Simulation summary

compound & symmetry & functional & result \\
\hline
SeSn₃Te₅ & No. 146 & rVV10 & volume of the conventional unit cell (hexagonal axes, 27 atoms) 857.1 Å³ \\
Co₇Mo₃TaW₂ & No. 160 & PET-OMat-S (machine-learned potential) & volume of the conventional unit cell (hexagonal axes, 39 atoms) 502.8 Å³ \\
ordered Hf₀.₂₅Ti₀.₇₅O₂ & No. 12 & PET-OMat-S+D3(BJ) (machine-learned potential) & volume of the conventional unit cell 263.9 Å³; number of atoms in the cell 24 \\
cubic barium zirconate & No. 221 & r2SCAN & volume of the conventional unit cell 74.35 Å³; number of atoms in the cell 5; volume per atom 14.87 Å³ \\
CaCd₂Pt & No. 62 & r2SCAN & volume of the conventional unit cell 358.2 Å³; number of formula units Z 4 \\
BeCN₂Si₂ & No. 8 & r2SCAN & volume of the conventional unit cell (12 atoms) 108.6 Å³; volume per atom 9.050 Å³ \\
BaBiPt₂Sn & No. 129 & r2SCAN & volume of the conventional unit cell 253.5 Å³; number of atoms in the cell 10; volume per atom 25.35 Å³ \\
F₄K₂Li & No. 12 & r2SCAN & volume of the conventional unit cell (Z = 2) 201.3 Å³; volume per atom 14.38 Å³ \\
BaPdPb3 & Fmm2 & PBEsol & volume of the conventional unit cell 582.4 Å³; number of formula units Z 4; volume per atom 29.12 Å³ \\
CrB-type CaSi & Cmcm & TPSS & volume of the conventional unit cell (8 atoms) 189.6 Å³; volume per atom 23.70 Å³ \\
FeLa₂O₆Ti & No. 123 & PBE & volume of the conventional unit cell 121.2 Å³; number of formula units Z 1; volume per atom 12.12 Å³ \\
AgCu3Ni2Sn2 & R3m & MACE-MPA-0 (machine-learned potential) & volume of the conventional unit cell (hexagonal axes) 355.2 Å³; number of formula units Z 3; volume per atom 14.80 Å³ \\
GaLiNiTi & No. 216 & r2SCAN+rVV10 & volume of the conventional unit cell 198.7 Å³; number of atoms in the cell 16; volume per atom 12.42 Å³ \\
MnN₄PZn₂ & No. 38 & PBEsol & volume of the conventional unit cell (16 atoms) 168.4 Å³ \\
Sc6Au4AlIn & I4/mmm & HISS & volume of the conventional unit cell 480.3 Å³; number of formula units Z 2 \\
BiLi₂Te₄Y & No. 10 & HSE06 & volume of the conventional unit cell (Z = 1) 232.2 Å³ \\